According to HSE06, Al2GaY (No. 123) has a volume of the conventional unit cell (Z = 1) of 76.17 Å³.
According to LDA, Cu2Ga2O3S (No. 8) has a cell volume (16 atoms) of 187.9 Å³.
At the r²SCAN level, ZnGeN2 (zinc germanium dinitride) (No. 160) shows a cell volume (hexagonal axes) of 138.9 Å³ and a number of formula units Z of 3.
According to r²SCAN+U, Ru2VO6 (P42/mnm) has a cell volume of 186.1 Å³ and a number of formula units Z of 2.